{"formula": "Ca₃Ge₉B₃₆C", "sg": "R3m", "xc": "r²SCAN", "largest coupling of a longitudinal thickness vibration [%]": 0.0, "largest longitudinal piezoelectric strain coefficient [pC/N]": 0.0, "largest longitudinal piezoelectric stress coefficient [C/m²]": 0.01, "largest transverse coefficient e31,f of a clamped film [C/m²]": 0.00, "largest longitudinal piezoelectric voltage coefficient [mV m/N]": 0.3, "largest harvesting figure e31,f²/ε [GPa]": 0.0}
{"formula": "wolframite-type MoMnO₄", "sg": "P2/c", "xc": "a symmetry test for piezoelectricity", "largest coupling of a longitudinal thickness vibration [%]": 0.0, "largest longitudinal piezoelectric strain coefficient [pC/N]": 0.0, "size of the longitudinal piezoelectric coefficient d along c [pC/N]": 0.0, "largest longitudinal piezoelectric stress coefficient [C/m²]": 0.00, "largest transverse coefficient e31,f of a clamped film [C/m²]": 0.00, "largest longitudinal piezoelectric voltage coefficient [mV m/N]": 0.0}